Crystal; Symmetry; System; Method; Remark; Result
Sr2Ni2Ru2SiGe3; C2; -; PBEsol; -; enthalpy of formation -0.56 eV per atom
HfTi2C; Cmmm; -; PBEsol+DMFT at 600 K with a fixed double counting, paramagnetic; -; "DMFT gap in the paramagnetic phase 0.0 eV; mass renormalisation factor within DMFT 1.13; Sommerfeld coefficient γ per formula unit from DMFT 8.5 mJ/(mol K²); largest DMFT instantaneous local moment m_inst along the spin quantisation axis 1.59 μ_B; DMFT long-time local moment along one axis in the paramagnetic state, maximum over sites 0.13 μ_B"
Hf2ZrB6; P6/mmm; -; r2SCAN; -; incompressibility 252 GPa
amorphous Zn58Ge22In14Sn6 oxide; -; -; r2SCAN+rVV10; a learned potential made the glass; "harmonic specific heat at 500 K 0.534 kJ/(kg K); harmonic specific heat at 600 K 0.551 kJ/(kg K)"
NiSn(SO4)2; C2/m; -; r2SCAN+U; -; "energy above the ground-state hull 47 meV per atom; density ρ 4.00 g/cm³; ΔEf with SOC -1.514 eV per atom"
GeVO(PO4); P-1; -; r2SCAN+U; -; "energy above the ground-state hull 45 meV per atom; density ρ 3.90 g/cm³"
Hf3NiRu2GaAl2; Amm2; -; r2SCAN; -; calculated electronic band gap 0.00 eV
BiMg2InO6; R3; -; r2SCAN; -; "energy above the ground-state hull 0.0 meV per atom; cohesive energy per atom 4.51 eV per atom; density ρ 6.61 g/cm³; ΔEf with SOC -1.947 eV per atom"
cubic Ba2BiTaO6; Fm-3m; -; r2SCAN; -; "mean Ba Bader volume 24.0 Å³; mean Bi Bader volume 16.3 Å³; mean Ta Bader volume 8.8 Å³; mean O Bader volume 14.4 Å³"
ZnGa4As4S; R3m; V_{As}, Wyck. 3a, frac. coords. 0 0 0.95; r2SCAN with HSE06 band edges; further charges may be stable; "(3+/+) level relative to the valence band maximum 0.08 eV; (3+/+) level's depth below the conduction band minimum 1.35 eV; (+/−) level relative to the valence band maximum 0.67 eV; (+/−) level's depth below the conduction band minimum 0.75 eV"
K2Fe(SO4)F3; Pbcn; -; r2SCAN+U; -; "elastic stiffness C44 13.5 GPa; elastic stiffness C55 15.3 GPa; elastic stiffness C66 14.7 GPa"
PrCuSn; P6_3/mmc; -; HSE06; -; "intrinsic thermopower at 300 K -7 μV K⁻¹; intrinsic thermopower at 600 K -15 μV K⁻¹; intrinsic thermopower at 900 K -21 μV K⁻¹"
Ba2SrB2S6; C2/m; -; r2SCAN and r2SCAN+rVV10; -; "electronic contribution to the dielectric constant 4.45; ionic permittivity 7.53; index of refraction 2.11; birefringence Δn 0.268; R (below Eg) 0.127; electronic polarizability volume 34.9 Å³ per formula unit"
Y2Ni4CuAs3; P-4m2; -; r2SCAN; -; "volume-specific absorption cross-section σ_abs/V of a small sphere in H₂O (400–700 nm) 19 μm²/μm³; volume-specific absorption cross-section σ_abs/V of a small sphere in H₂O (700–1350 nm) 6.9 μm²/μm³"
Ba2GeBiAs; P2_1/m; -; r2SCAN+rVV10; -; "CIE 1976 lightness 65; color coordinate a* 0.00; CIELAB b* -2; C*ab 2"
Y5Bi4S; I4/m; -; r2SCAN+rVV10; -; "absorptive part of the interband relative permittivity at 3 eV 11; absorptive part of the interband relative permittivity at 5 eV 9.2"